Computed values

formula; space group; case; theory; remark; mean electron mass [electron masses]
Ba₂PbPuO₆; Fm-3m, #225; -; r²SCAN; -; 1.90
PdCl₅; P-1, #2; -; r2SCAN+rVV10; -; 2.60
albite NaAlSi₃O₈; -; -; r²SCAN; -; 0.50
Ca₂TiSn₂O₈; C2/m, #12; -; r²SCAN; -; 0.71
MgWN₂; P6₃/mmc, #194; ε_biax = -1% in the (0001) plane; HSE06; doubtful: two programs disagree under PBEsol; 0.57
Cu₂TiSe₂Te; Imm2, #44; ε_biax = -1.5% in the (001) plane; r²SCAN; -; 1.29
ZrSi5C6; R3; -; PBEsol; -; 0.46
ordered Cs₀.₅Rb₁.₅S; P-4m2, #115; -; LDA (VWN); -; 0.32
Eu2Si5N8; Pmn21; -; r²SCAN; -; 1.30
Sr3Sc2O6; I4/mmm; -; r²SCAN; -; 1.31
calcium strontium orthosilicate; P2₁/m, #11; -; r²SCAN; -; 0.52
Ca₂Y₄SO₇; R3m, #160; -; r²SCAN; -; 0.74
TbUSe4; C2/m; -; r2SCAN+rVV10; -; 7.50
tritin octafluoride; P2₁/c, #14; -; r2SCAN+rVV10; -; 0.78
C₁₃H₂₄ClNO; P-1, #2; -; r2SCAN+rVV10; -; 23.00
TlFeScCl₆; C2, #5; -; r2SCAN+U+rVV10; -; 9.50